Calculations on Nb2SiTe4 (space group P-1, No. 2) with r²SCAN+rVV10 yield a m_e* at 6° from a of 0.26 m0, an electron effective mass at 6° from the c axis of 0.39 m0 and an electron effective mass perpendicular to the ac plane of 1.4 m0.

Calculations on Na2LiP3O9·4H2O (space group P-1, No. 2) with r2SCAN yield an electron effective mass along an axis tilted 19 degrees from [10−1] of 0.55 m0, an effective mass of electrons at an angle of 8° to the crystallographic b axis of 0.56 m0 and an electron effective mass along an axis tilted 13 degrees from [101] of 0.58 m0.

Calculations on K3SnIrCl8 (potassium tin iridium chloride) (space group Pmn21, No. 31) with r²SCAN+rVV10 yield an effective mass of electrons along the crystallographic a axis of 1.6 m0, an electron m* (∥ b) of 2.4 m0 and a m_e* along c of 4.6 m0.

Calculations on Li2BaTiS4 (lithium barium titanium sulfide) (space group I-42m, No. 121) with r2SCAN yield an ab-plane effective electron mass of 4.2 m0 and a m_e* along c of 1.9 m0.

With r2SCAN, we obtain for BaBiMgF7 (barium bismuth magnesium fluoride) (space group P21/c, No. 14) a m_e* at 3° from a of 1.3 m0, an electron m* (∥ b) of 3.9 m0 and a m_e* at 3° from the ab-plane normal of 9.1 m0.

Calculations on Ba4SeS3 (space group P2/m) with r²SCAN+rVV10 yield a m_e* along c of 0.43 m0, an electron m* (∥ b) of 0.75 m0 and an effective mass of electrons along the crystallographic a axis of 0.79 m0.

With r²SCAN+rVV10, we obtain for K3Tb2SbTe6 (space group C2/m) a m_e* at 4° from the ab-plane normal of 0.90 m0, a m_e* at 4° from a of 1.5 m0 and an electron m* (∥ b) of 2.8 m0.

With r2SCAN, we obtain for CuZnW2O8 (copper zinc tungsten oxide) (space group P1, No. 1) an electron effective mass at 6° from the normal to the bc plane of 7.4 m0 and an electron effective mass along an axis tilted 7 degrees from [01−1] of 32 m0.

With r²SCAN+rVV10, we obtain for CuC5N2H5I (space group P-1) an electron effective mass along an axis tilted 18 degrees from [101] of 1.3 m0, an electron effective mass along an axis tilted 30 degrees from [10−1] of 5.6 m0 and an electron effective mass m* along a direction tilted 6° from the reciprocal axis b* of 22 m0.

Calculations on auerbakhite (MnTl2As2S5) with r2SCAN yield an effective mass of electrons along the crystallographic a axis of 0.68 m0, an electron m* (∥ b) of 0.95 m0 and a m_e* along c of 3.1 m0.

Calculations on Au2K2P2Se6 (space group C2/m, No. 12) with r²SCAN+rVV10 yield an electron m* (∥ b) of 0.20 m0, an electron effective mass along an axis tilted 8 degrees from [10−1] of 0.48 m0 and an electron effective mass along an axis tilted 16 degrees from [101] of 0.72 m0.

With r²SCAN+rVV10, we obtain for MnScInTe3 (manganese scandium indium telluride) (space group P21/m, No. 11) a m_e* at 8° from the ab-plane normal of 0.88 m0, a m_e* at 8° from a of 1.4 m0 and an electron m* (∥ b) of 1.4 m0.